Computed values

At the r²SCAN level, Ca2ScPt3Si4 (space group P-4m2) shows a field gradient Vzz (Ca) of 1.32 ×10²¹ V/m², a field gradient's asymmetry (Ca) of 0.38, a quadrupole coupling size (Ca) of 1.30 MHz, a highest NQR line (Ca) of 0.274 MHz, a field gradient Vzz (Sc) of 1.15 ×10²¹ V/m² and a field gradient's asymmetry (Sc) of 0.00. According to HSE, ZnGa2SnP4 (space group P-42m) has a computed least direct gap of 1.63 eV and a computed band gap with spin-orbit coupling of 1.50 eV.